First-principles data

Compound & Space group & Theory & Remark & Total magnetic moment [μB/formula unit] \\
\hline
FeRu & No. 166 & PBE & not the ground state & 1.94 \\